Simulation summary

Task: estimate the r2SCAN+U+rVV10 result for BiCuO2 (P21/m).
Answer: cell volume per atom 15.8 A^3/atom

Q: What does r²SCAN give for Sr2Mg3Au6 (R-3c)?
A: The unscreened plasma frequency is 3.74 eV, the rms Fermi velocity ⟨v_F²⟩^(1/2) is 5.78 ×10⁵ m/s, the λ × ρ_0 is 21.6 ×10⁻¹⁶ Ω m², the ħω_p,min is 3.61 eV, the maximum plasma frequency is 3.97 eV and the product of bulk resistivity and mean free path (ρ_0λ) along the optimal axis is 19.9 ×10⁻¹⁶ Ω m².

Q: What does r2SCAN+rVV10 with HSE06 band edges give for the rhombohedral Sr3P2O8(0001)/tetragonal InGaSb2(100) [zincblende (110)] heterojunction?
A: The valence band offset ΔE_v (positive if lower in InGaSb2) is -0.989 eV and the conduction band offset ΔE_c (positive if lower in InGaSb2) is 6.43 eV.

Task: estimate the r²SCAN result for tetragonal Al2AuMn (P4/mmm, no. 123).
Answer: calculated SOC-corrected band gap 0.00 eV

Q: What does r²SCAN give for trigonal CaIrO6Te (P-31c, no. 163)?
A: The dE_g/dP is -5.5 meV/GPa, the calculated ∂E_g/∂(ln V) is 0.54 eV, the calculated change in the smallest direct energy gap per unit volumetric strain is 0.62 eV, the d(log moment)/d(log volume) is 0.13 and the B is 99.1 GPa.

Q: What does HSE06 give for rhombohedral AcF6Ga (R-3m, no. 166)?
A: The calculated E_gap is 8.61 eV.

Q: What does r²SCAN give for monoclinic GeSSc4Te2 (P2/m, no. 10)?
A: The shear modulus of elasticity is 51.4 GPa, the modulus of elasticity is 126 GPa, the Poisson ratio is 0.23, the mass density is 5.02 g/cm^3, the B is 77.4 GPa and the universal anisotropy factor A_U is 0.46.

Task: estimate the r²SCAN result for monoclinic AgS3SbSr (P2_1/m, no. 11).
Answer: cell volume per atom 24.2 A^3/atom

Task: estimate the r2SCAN+SOC result for hole carriers in rhombohedral B2CaGeO6 (R-3, no. 148).
Answer: maximum power factor divided by relaxation time at 300 K 24 ×10¹⁰ W/(m K² s), maximum power factor divided by relaxation time at 600 K 31 ×10¹⁰ W/(m K² s) and maximum power factor divided by relaxation time at 900 K 31 ×10¹⁰ W/(m K² s)

Q: What does r²SCAN give for Fe2VGa (P4/mmm)?
A: The V_zz(Ga) is -4.07 ×10²¹ V/m², the Ga quadrupolar asymmetry parameter η_Q is 0.33, the unsigned quadrupole coupling constant (QCC) of Ga is 16.8 MHz and the highest Ga NQR frequency is 8.56 MHz.

Task: estimate the r2SCAN+rVV10 result for Ba3In2As4 (C2/m).
Answer: Ba a-axis RMS displacement at 298 K 0.127 angstrom, rms displacement of Ba along the b axis at 298 K 0.118 angstrom, Ba c-axis RMS displacement at 298 K 0.145 angstrom, In a-axis RMS displacement at 298 K 0.122 angstrom and rms displacement of In along the b axis at 298 K 0.109 angstrom

Q: What does r2SCAN+SOC give for rhombohedral Ag6F8Sr (R-3, no. 148) (remark: The undoped crystal's own electrons and holes change the coefficient by 10 μV/K or more up to 10¹⁸ per cm³ at 600 K and up to 10¹⁹ at 900 K, and the second set's often at heavier doping and lower temperature too. Those values, of which some even have their sign reversed, hang on the gap, and on giving electrons and holes the same relaxation time. r2SCAN usually makes a gap too narrow. HSE06 gives these bands a gap of 2.39 eV; The holes are so heavy that they may hop rather than move in bands, which the calculation assumes)?
A: The intrinsic Seebeck coefficient along the a axis at 900 K is -615 μV/K and the Seebeck coefficient along c at zero doping and T = 900 K is -626 μV/K.

Task: estimate the G0W0+BSE result for NaLiCrO4 (I-4).
Answer: binding energy E_b of the lowest-energy direct exciton 3.645 eV, E_X (lowest bright state) 3.729 eV and RI at 589 nm (incl. excitons) 1.642

Task: estimate the r2SCAN+rVV10 result for hexagonal As3Ca3Sr2 (P6_3/mcm, no. 193).
Answer: formation energy -1.29 eV/atom

Q: What does r²SCAN give for orthorhombic O7SbSc3 (C222_1, no. 20)?
A: The n_a is 2.094, the refractive index for polarisation parallel to the b-axis is 2.105 and the refractive index for polarisation parallel to the c-axis is 2.085.

Task: estimate the r²SCAN result for tetragonal Pd2RuY3 (P4/mmm, no. 123).
Answer: N_4d(E_F) of Y in states/(eV·Y atom) 0.47, N_4d(E_F) of Ru in states/(eV·Ru atom) 0.30 and N_4d(E_F) of Pd in states/(eV·Pd atom) 0.14

Task: estimate the r²SCAN result for the (010) orthorhombic CsMo2O6 surface (Cmmm, no. 65).
Answer: work function φ 1.01 eV

Task: estimate the r²SCAN result for hexagonal B4Na3O12Y3 (P6_3mc, no. 186).
Answer: centroid of the Na-projected phonon DOS 181 1/cm, centroid of the Y-projected phonon DOS 196 1/cm, centroid of the B-projected phonon DOS 902 1/cm and centroid of the O-projected phonon DOS 471 1/cm

Q: What does r²SCAN give for hexagonal C3FLa2NaO9 (P-6m2, no. 187) (remark: signs depend on the cell's orientation)?
A: The r22^el is -1.69 pm/V.

Task: estimate the r²SCAN result for monoclinic SiSrZn (C2/m, no. 12).
Answer: avg. Im ε_inter for λ from 800 to 2500 nm 14

Task: estimate the r2SCAN+U result for monoclinic CrO6Pt2Ti (P2/m, no. 10) (remark: the magnetic order is undecided).
Answer: maximum local magnetic moment 2.45 μ_B, μ_0M_s 0.00 T, modulus of the electron spin polarization P(E_F) 0.00 % and lowest energy among non-FM spin configurations, referenced to FM -1 meV per magnetic atom

Task: estimate the HSE06 result for a pair made of a Ga-for-Al substitution and a native O interstitial in alpha-Al2O3 (remark: some electrons of Ga_Al–O_i(-4) may be the host's own; Ga_Al–O_i(-4) may not be converged).
Answer: (2-/4-) thermodynamic transition level above the valence band edge 7.58 eV and (2-/4-) thermodynamic transition level below the conduction band edge 0.53 eV

Q: What does HISS give for orthorhombic As4GaIn4P (Imm2, no. 44)?
A: The calculated E_gap is 1.06 eV.

Task: estimate the Boltzmann equation in r2SCAN result for hexagonal Ga3In2O9Sm (P6_3cm, no. 185) (temperature: 300).
Answer: isotropic average of the lattice thermal conductivity tensor at 300 K (Boltzmann transport, r2SCAN meta-GGA) 11.44 W/m·K, smallest principal value of the lattice thermal conductivity tensor at 300 K calculated with the r²SCAN functional 10.5 W/m·K, max/min LTC anisotropy at 300 K (DFT-r2SCAN + BTE) 1.27, ⟨Γ/ω⟩ (phonon BTE, r2SCAN, 300 K) 1.97 % and coherence fraction κ_C/(κ_P + κ_C) at 300 K from r2SCAN BTE calculations 5.74 %